crystal	space group	theory	result
LiAuS	Fddd, #70	DFT-r2SCAN	unit cell volume 914.9 Å³; number of atoms in the cell 48
Pb4SnS4Se	R3m	DFT (LDA)	unit cell volume (hexagonal axes) 754.3 Å³; number of formula units Z 3
Zn4NiAu	P4/mmm, #123	DFT-PBEsol	unit cell volume (6 atoms) 80.99 Å³; volume per atom 13.50 Å³
GeSn3	Cmme	DFT-HSE06	unit cell volume 541.1 Å³; number of formula units Z 4
Na2GeBr4	Cmmm, #65	DFT-r2SCAN	unit cell volume 412.7 Å³; number of atoms in the cell 14
Ga4P3N	P-43m, #215	DFT-PBE	unit cell volume 146.4 Å³; number of formula units Z 1
Ba2As5P	Cm, #8	mBEEF	unit cell volume 453.9 Å³; number of atoms in the cell 16
Co2GeSi	P21, #4	CHGNet 0.3.0 (machine-learned potential)	unit cell volume (8 atoms) 93.08 Å³; volume per atom 11.64 Å³
Rb7DyFe6O2(PO4)8	P-1	r2SCAN+U	unit cell volume (56 atoms) 823.8 Å³
Ti5Pt4Pd	P4/mmm, #123	DFT-r2SCAN	unit cell volume (10 atoms) 152.6 Å³
W3NbSi8	P4/mmm, #123	r2SCAN+SOC	unit cell volume 164.2 Å³; number of formula units Z 1
FeNbO3F	P21/m, #11	r2SCAN+U	unit cell volume (12 atoms) 149.9 Å³